DFT results

PET-MAD (a learned potential that was trained on r2SCAN), at its own relaxed structure and not DFT's predicts that orthorhombic barium orthosilicate has a volume of the conventional unit cell of 448.6 Å³, a number of formula units Z of 4 and a volume per atom of 16.02 Å³.
HSE12s predicts that Ag2ClBr [I-42d] has a volume of the conventional unit cell of 471.1 Å³, a number of atoms in the cell of 16 and a volume per atom of 29.44 Å³.
r²SCAN gives tetragonal Ti2Ta2Pt [I4/mmm, tetragonal] a volume of the conventional unit cell of 166.9 Å³ and a number of atoms in the cell of 10.
SevenNet-0 (machine-learned potential) gives In3AlO6 [R3] a volume of the conventional unit cell (hexagonal axes) of 360.4 Å³ and a number of formula units Z of 3.
BLYP predicts that tetragonal NbIr2 [I4/mmm, tetragonal] has a volume of the conventional unit cell of 100.5 Å³ and a number of atoms in the cell of 6.
r2SCAN-L gives tetragonal Hf2ZrRh [P4/mmm, tetragonal] a volume of the conventional unit cell (4 atoms) of 79.41 Å³.
PBEsol predicts that corundum-type titanium(III) oxide [R-3c, rhombohedral] has a volume of the conventional unit cell (hexagonal axes, Z = 6) of 305.2 Å³.
PET-OMAD-S (machine-learned potential) predicts that tetragonal Re2Al [I4/mmm, tetragonal] has a volume of the conventional unit cell (6 atoms) of 84.59 Å³ and a volume per atom of 14.10 Å³.
r²SCAN gives Zr2CuP [Amm2] a volume of the conventional unit cell of 136.7 Å³, a number of formula units Z of 2 and a volume per atom of 17.09 Å³.
LDA predicts that tetragonal LiIn3P2Te2 [P-4m2, tetragonal] has a volume of the conventional unit cell of 222.5 Å³, a number of formula units Z of 1 and a volume per atom of 27.81 Å³.
PET-OMat-S (machine-learned potential) predicts that TaRu5Al4 [P4/mmm] has a volume of the conventional unit cell of 141.3 Å³ and a number of atoms in the cell of 10.
r²SCAN predicts that tetragonal K2PbO2F2 [I4/mmm, tetragonal] has a volume of the conventional unit cell of 239.8 Å³ and a number of formula units Z of 2.
SOGGA gives rhombohedral Li3CaRu2Ga6 [R3m, rhombohedral] a volume of the conventional unit cell (hexagonal axes) of 591.3 Å³ and a number of formula units Z of 3.
SevenNet-l3i5 (machine-learned potential) gives hexagonal GdYTe2 [P-6m2, hexagonal] a volume of the conventional unit cell of 120.7 Å³ and a number of atoms in the cell of 4.
SevenNet-l3i5 (machine-learned potential) gives Sn2SeTe [R-3m] a volume of the conventional unit cell (hexagonal axes) of 361.4 Å³ and a number of formula units Z of 3.
PBEsol predicts that hexagonal Ti2AsSe [P-6m2, hexagonal] has a volume of the conventional unit cell of 66.80 Å³ and a number of atoms in the cell of 4.
HISS predicts that rhombohedral Cr2InC [R3m, rhombohedral] has a volume of the conventional unit cell (hexagonal axes) of 142.3 Å³, a number of formula units Z of 3 and a volume per atom of 11.85 Å³.
PET-OMat-S+D3(BJ) (machine-learned potential) predicts that monoclinic WTeS [C2/m, monoclinic] has a volume of the conventional unit cell (24 atoms) of 511.9 Å³.
r²SCAN gives triclinic HfSnGeSiO8 [P-1, triclinic] a volume of the conventional unit cell of 124.6 Å³, a number of formula units Z of 1 and a volume per atom of 10.39 Å³.
r²SCAN predicts that monoclinic Sr2Ir2InSn3 [Cm, monoclinic] has a volume of the conventional unit cell (16 atoms) of 388.8 Å³.
PBEsol predicts that tetragonal IrPtCu [P4/nmm, tetragonal] has a volume of the conventional unit cell of 81.02 Å³ and a number of atoms in the cell of 6.
PBEsol gives tetragonal BaAl2HfO6 [P4/mmm, tetragonal] a volume of the conventional unit cell (Z = 1) of 103.5 Å³.
PBEsol predicts that tetragonal ordered Cd0.8Hg0.2S0.8Te0.2 [I-4m2, tetragonal] has a volume of the conventional unit cell of 530.9 Å³ and a number of atoms in the cell of 20.
HSE06 predicts that trigonal Pb2MnZnO2SeS [P3m1, trigonal] has a volume of the conventional unit cell of 331.5 Å³, a number of atoms in the cell of 16 and a volume per atom of 20.72 Å³.